Computed values

Compound  Space group  Method  Result
Sn$_{17}$Ge$_{2}$  P1  r2SCAN  unit cell volume 642.2 Å³; number of atoms in the cell 19
NiRa$_{2}$F$_{6}$  I4/mmm  r2SCAN+U  unit cell volume (Z = 2) 284.4 Å³
MgP$_{2}$  Pna2$_{1}$  r2SCAN  unit cell volume 277.3 Å³; number of atoms in the cell 12
wolframite-type magnesium molybdate  -  PBE  unit cell volume 134.9 Å³; number of atoms in the cell 12
SnSiO4  I-4  HSE06  unit cell volume 221.3 Å³; number of formula units Z 2
ScYLa$_{2}$O$_{6}$  P2$_{1}$/c  PBEsol  unit cell volume 280.3 Å³; number of atoms in the cell 20
Hf$_{2}$GeTe$_{2}$  P$\bar{3}$c1  r2SCAN+D4  unit cell volume 1889 Å³; number of formula units Z 14
AlZr$_{3}$C$_{2}$ MAX phase  -  PBE  unit cell volume (Z = 2) 192.4 Å³; volume per atom 16.04 Å³
Mg$_{2}$GeTe$_{4}$  Pnma  r2SCAN  unit cell volume (Z = 4) 861.0 Å³
In$_{2}$Zn  Cmmm  r2SCAN  unit cell volume (Z = 4) 267.9 Å³
Ru$_{2}$Dy$_{3}$Ge$_{3}$  Cmcm  r2SCAN  unit cell volume 637.1 Å³; number of formula units Z 4
BiLa$_{2}$As  P4/mmm  PET-MAD-S 1.6 (machine-learned potential)  unit cell volume 131.2 Å³; number of formula units Z 1